Calculated properties

[the Boltzmann equation for a metal (r2SCAN, scaled by Ziman's formula, with PBEsol's spin-orbit correction)] Hf2BeB3 (P-6m2), spin-orbit: if heavy: ρph(77 K) from Ziman's formula (r2SCAN, with any SOC correction) = 0.71 uOhm cm
[the Boltzmann equation for a metal (r2SCAN, scaled by Ziman's formula, with PBEsol's spin-orbit correction)] Cu4Au5 (I4/mmm): ρph(77 K) from Ziman's formula (r2SCAN, with any SOC correction) = 1.24 uOhm cm